{"formula": "Zr2SrN2S2", "sg": "No. 38", "xc": "r²SCAN", "magnetic moment [μB/formula unit]": 0.00}
{"formula": "NbLaBa2O6", "sg": "No. 14", "xc": "r²SCAN", "magnetic moment [μB per formula unit]": 0.00}
{"formula": "Nb3MnS6", "sg": "No. 156", "xc": "r²SCAN+rVV10", "total spin moment [μB/formula unit]": 0.79}
{"formula": "NiSr2O3F", "sg": "No. 107", "xc": "r²SCAN+U", "total spin moment [μB/formula unit]": 1.00}
{"formula": "Li7SrIn", "sg": "Amm2", "xc": "r²SCAN", "magnetic moment per formula unit [μB]": 0.00}
{"formula": "KAu3Sn2", "sg": "C2/m", "xc": "r²SCAN", "net moment per formula unit [μB]": 0.00}
{"formula": "AgTcSc2", "sg": "No. 123", "xc": "r²SCAN", "total spin moment per formula unit [μB]": 0.00}
{"formula": "Be5Cl6F4", "sg": "No. 82", "xc": "r²SCAN", "net moment per formula unit [μB]": 0.00}
{"formula": "NaUOsO6", "sg": "Pc", "xc": "r²SCAN+U", "net moment [μB per formula unit]": 0.00}
{"formula": "PdCs2S", "sg": "No. 63", "xc": "r²SCAN", "net magnetic moment [μB per formula unit]": 0.00}
{"formula": "Mn2O3", "sg": "Ia-3", "xc": "vdW-DF-C09", "magnetic moment [μB/formula unit]": 8.0}
{"formula": "Ba3Lu2Ag2O5Te2", "sg": "I4/mmm", "xc": "SCAN", "net moment [μB per formula unit]": 0.00}
{"formula": "GaCuRuCa", "sg": "No. 160", "xc": "r²SCAN", "total spin moment [μB per formula unit]": 0.00}
{"formula": "L21 GaVNi2", "xc": "HSE06+D3", "total magnetic moment per formula unit [μB]": 3.91}
{"formula": "Ni4PtCo4", "sg": "No. 139", "xc": "PBEsol", "net moment per formula unit [μB]": 9.49}
{"formula": "CuCo", "sg": "No. 166", "xc": "MS2", "remark": "other calculations of this phase find no net moment", "magnetic moment per formula unit [μB]": 1.75}
{"formula": "MoTl2O4", "sg": "No. 5", "xc": "r²SCANh", "magnetic moment [μB/formula unit]": 0.00}
{"formula": "Th8GdPb6NaCl48", "sg": "No. 147", "xc": "r²SCAN+rVV10", "remark": "the magnetic order is undecided", "magnetic moment [μB per formula unit]": 7.00}
{"formula": "Ga2Hf4N", "sg": "No. 123", "xc": "r²SCAN", "total spin moment [μB/formula unit]": 0.00}
{"formula": "Hf2Zr2Mn6InGa", "sg": "P-3m1", "xc": "r²SCAN", "net moment per formula unit [μB]": 0.00}
{"formula": "Li3Na2B5O10", "sg": "No. 14", "xc": "r²SCAN", "magnetic moment [μB/formula unit]": 0.00}
{"formula": "Ga7FeMn2N10", "sg": "No. 115", "xc": "r²SCAN", "remark": "the magnetic order is undecided", "magnetic moment [μB/formula unit]": 3.0}
{"formula": "Li3MnFe2B3O9", "sg": "No. 1", "xc": "r²SCAN+U", "magnetic moment per formula unit [μB]": 0.00}
{"formula": "MnNiMg5O8", "sg": "No. 71", "xc": "r²SCAN+U", "magnetic moment [μB per formula unit]": 5.00}